Calculated properties

## Ge5O(AsO4)6 (11-20) [R-3, rhombohedral], atoms: as cut
r2SCAN+rVV10 results
surface ionization potential (semilocal DFT): 10.68 eV
CBM depth below vacuum (semi-local functional): 7.06 eV